Simulation summary

Formula & Symmetry & Theory & Net moment per formula unit [μB] \\
\hline
CsCuAlF$_6$ & Imma, no. 74 & r2SCAN+U & 0.00 \\